Calculated properties

At the r2SCAN level, MgS2Sc (R-3m, No. 166) shows a magnetic moment of 0.00 μB per formula unit.
At the r2SCAN level, CsGa7 (R-3m) shows a total spin moment of 0.00 μB per formula unit.
At the r2SCAN level, IrTcTi2 (Fm-3m, No. 225) shows a magnetic moment of 0.00 μB per formula unit.
According to r2SCAN+U, F6VW (R-3, No. 148) has a net magnetic moment per formula unit of 5.00 μB.
At the HSE06+D3 level, aluminium oxyhydroxide (R3m, No. 160) shows a total spin moment of 0.00 μB per formula unit.
At the r2SCAN level, MnNbO3 (R-3, No. 148) (remark: another spin order may be lower) shows a total spin moment of 4.0 μB per formula unit.
According to r2SCAN+U+rVV10, KMnIn2Cl5 (Cmc21) has a magnetic moment of 0.00 μB/formula unit.
At the r2SCAN level, NaCaP (F-43m) shows a net magnetic moment per formula unit of 0.00 μB.
At the r2SCAN+rVV10 level, AgIn3K2Se6 (C2/c, No. 15) shows a net moment per formula unit of 0.00 μB.
According to r2SCAN+U, CoGdO6Sr3 (R-3c, No. 167) has a total magnetic moment of 7.00 μB per formula unit.
According to PBE, CoScSn (Fmmm, No. 69) has a total magnetic moment of 0.16 μB per formula unit.
At the r2SCAN level, Be4CoSi (F-43m, No. 216) shows a net moment per formula unit of 0.00 μB.